Computed values

We ran PBE+D3(BJ) on a two-dimensional crystal of Cr2S2Se and found that its thickness d from the bottommost to the topmost atom is 6.698 Å.